Simulation summary

Formula; Symmetry; System; Theory; Remark; Result
BaNiUS₃ (barium nickel uranium sulfide); Cmcm; -; r2SCAN meta-GGA; -; "me* (DOS) 3.3 mₑ; effective density of states at the conduction band edge at 300 K 1.5e+20 per cm³; ΔE to next CB (same spin) 0.00 eV; spin splitting between the conduction band edges 0.23 eV; mh* 1.8 mₑ; m*_DOS,h 1.6 mₑ"
LuZnPO; R-3m; -; r2SCAN meta-GGA; -; "energy above the hull (EAH) 0.0 meV atom⁻¹; cohesive energy of the solid 5.04 eV per atom; crystallographic density Dx 7.58 g/cm³"
NbW₉ intermetallic; P-1; -; r2SCAN meta-GGA; -; theoretical VBM–CBM gap 0.00 eV
Cu₆Zn₃Sn₃Se₄S₈; Cm; hydrogen interstitial defect, optimal growth conditions for forming the defect; r2SCAN with HSE06 band edges; -; formation energy for EF in the middle of the band gap 1.44 eV
Zr₃GeO₈; I-42m; at 1.5 GPa; DFT (PBEsol); -; hole effective mass (harmonic mean over directions) 1.871 mₑ
amorphous In₂O₃; -; oxygen-site vacancy, site mean, εF = ε_VBM, chemical potential taken from the total energy of the O₂ molecule; HSE06 hybrid DFT; "this method failed its lab check; a learned potential made the glass"; formation energy of the 0 charge state 3.40 eV
LaSb₃O₉; Cmcm; T = 300 K; r2SCAN meta-GGA; -; "frequency at 50% cumulative lattice thermal conductivity for 100 nm grains 85 1/cm; frequency at 90% cumulative lattice thermal conductivity for 100 nm grains 265 1/cm"
InGa₃N₄ (indium gallium nitride); Cm; gallium self-interstitial; HSE06 hybrid DFT; further charges may be stable; "(+3/+2) thermodynamic transition level above the valence band edge 2.02 eV; (+3/+2) thermodynamic transition level below the conduction band edge 0.16 eV; (+2/+1) thermodynamic transition level above the valence band edge 2.11 eV; (+2/+1) thermodynamic transition level below the conduction band edge 0.07 eV; (+1/0) thermodynamic transition level above the valence band edge 2.16 eV; (+1/0) thermodynamic transition level below the conduction band edge 0.02 eV"
Mg₂Rh₄In₂B (magnesium rhodium indium boride); I4/mmm; -; r2SCAN meta-GGA; -; "L* 75; CIE 1976 a* coordinate -1; CIELAB b* (+ yellow, − blue) 5; CIELAB chroma 5"
In₂GeS; I-42d; hole-type charge carriers; HSE06 + spin-orbit coupling; -; "thermopower at 900 K for a doping level of 1e+18 cm⁻³ -68 μV/K; thermopower at 900 K for a doping level of 1e+19 cm⁻³ 547 μV/K; thermopower at 900 K for a doping level of 1e+20 cm⁻³ 386 μV/K; thermopower at 900 K for a doping level of 1e+21 cm⁻³ 194 μV/K"
SrLaAsS; R3m; -; r2SCAN+D3(BJ)-ATM; -; V/N 28.7 Å³/atom
TmCo₂Ge₂ (thulium cobalt germanide); I4/mmm; -; r2SCAN meta-GGA; -; "average Tm Bader charge 1.66 e; average Co Bader charge -0.27 e; average Ge Bader charge -0.56 e"